Calculated properties

BaAu2SiSe4 (C2221) by a learned potential, harmonic, at constant volume, without any electrons' part, on a structure that the potential relaxed and DFT didn't -> constant-volume heat capacity C<sub>V</sub> at 298 K (MLIP, harmonic approximation) 187.2 J/(mol K)
brownmillerite Sr2In2O5 (Ima2) by a learned potential, harmonic, at constant volume, without any electrons' part, on a structure that the potential relaxed and DFT didn't -> constant-volume heat capacity C<sub>V</sub> at 298 K (MLIP, harmonic approximation) 186.3 J/(mol K)
calcium pyroniobate (Ca2Nb2O7) (Cc, No. 9) by a learned potential, harmonic, at constant volume, without any electrons' part, on a structure that the potential relaxed and DFT didn't -> constant-volume heat capacity C<sub>V</sub> at 298 K (MLIP, harmonic approximation) 212 J/(mol K); vs measured: Ca2Nb2O7 (phase not stated): heat capacity 218.1 J/(mol K) (298.15 K)
Ga3S4 (Pnnm) by PET-MAD, harmonic, at constant volume, on a structure that the potential relaxed and DFT didn't -> constant-volume heat capacity C<sub>V</sub> at 298 K (MLIP, harmonic approximation) 156.1 J/(mol K)
Pd<sub>3</sub>AgGe (P4/nmm, No. 129) by PET-MAD, harmonic, at constant volume, on a structure that the potential relaxed and DFT didn't -> constant-volume heat capacity C<sub>V</sub> at 298 K (MLIP, harmonic approximation) 119.5 J/(mol K)
Gd<sub>2</sub>RuO<sub>5</sub> (C2/m, No. 12) by PET-OMat, harmonic, at constant volume, on a structure that the potential relaxed and DFT didn't -> constant-volume heat capacity C<sub>V</sub> at 298 K (MLIP, harmonic approximation) 163.2 J/(mol K)
In<sub>2</sub>SnO<sub>5</sub> (P-1, No. 2) by PET-MAD, harmonic, at constant volume, on a structure that the potential relaxed and DFT didn't -> constant-volume heat capacity C<sub>V</sub> at 298 K (MLIP, harmonic approximation) 155.2 J/(mol K)
La<sub>2</sub>V<sub>2</sub>Ge<sub>3</sub> (Pm, No. 6) by PET-OMat, harmonic, at constant volume, on a structure that the potential relaxed and DFT didn't -> constant-volume heat capacity C<sub>V</sub> at 298 K (MLIP, harmonic approximation) 166.6 J/(mol K)
Sr2AlS3 (P21) by PET-MAD, harmonic, at constant volume, on a structure that the potential relaxed and DFT didn't -> constant-volume heat capacity C<sub>V</sub> at 298 K (MLIP, harmonic approximation) 136.8 J/(mol K)
RaAg<sub>2</sub>Au<sub>4</sub> (Pnnm, No. 58) by PET-MAD, harmonic, at constant volume, on a structure that the potential relaxed and DFT didn't -> constant-volume heat capacity C<sub>V</sub> at 298 K (MLIP, harmonic approximation) 172.2 J/(mol K)
NiSn<sub>2</sub>Te<sub>3</sub> (P6<sub>3</sub>/mmc, No. 194) by PET-MAD, harmonic, at constant volume, on a structure that the potential relaxed and DFT didn't -> constant-volume heat capacity C<sub>V</sub> at 298 K (MLIP, harmonic approximation) 144.6 J/(mol K)
Nb5CuB3 (Cmcm) by PET-MAD, harmonic, at constant volume, on a structure that the potential relaxed and DFT didn't -> constant-volume heat capacity C<sub>V</sub> at 298 K (MLIP, harmonic approximation) 183.6 J/(mol K)
SnSi<sub>2</sub>O<sub>5</sub> (C2, No. 5) by PET-MAD, harmonic, at constant volume, on a structure that the potential relaxed and DFT didn't -> constant-volume heat capacity C<sub>V</sub> at 298 K (MLIP, harmonic approximation) 133.6 J/(mol K)
SrFeAsO (Imm2) by PET-OMat, harmonic, at constant volume, on a structure that the potential relaxed and DFT didn't -> constant-volume heat capacity C<sub>V</sub> at 298 K (MLIP, harmonic approximation) 90.0 J/(mol K)
MgSb<sub>2</sub>Se<sub>4</sub> (R-3m, No. 166) by a learned potential, harmonic, at constant volume, without any electrons' part, on a structure that the potential relaxed and DFT didn't -> constant-volume heat capacity C<sub>V</sub> at 298 K (MLIP, harmonic approximation) 168.7 J/(mol K)
CsVWO<sub>6</sub> (Cc, No. 9) by a learned potential, harmonic, at constant volume, without any electrons' part, on a structure that the potential relaxed and DFT didn't -> constant-volume heat capacity C<sub>V</sub> at 298 K (MLIP, harmonic approximation) 167.4 J/(mol K)